Simulation summary

triclinic ordered Sr$_{0.5}$Ca$_{0.5}$Mg$_{2}$Al$_{2}$N$_{4}$ (P1), +2.25% equibiaxial strain in (001)
functional: DFT-HSE06
calculated smallest direct gap: 3.513 eV
energy relative to the unstrained structure: 10.11 meV/atom
mean biaxial stress (tension positive): 5.890 GPa

orthorhombic lithium titanium oxide Li$_{4}$TiO$_{4}$ (Cmcm)
functional: DFT-r2SCAN
volume per atom: 9.9 Å³/atom